zircon-type gadolinium orthovanadate by r2SCAN+rVV10 -> unit cell volume (24 atoms) 326.9 Å³